[r2SCAN+rVV10] Tl5GaS4 (Pmmn): mean Bader charge (Tl) = 0.53 e, mean Bader charge (Ga) = 1.28 e, mean Bader charge (S) = -0.98 e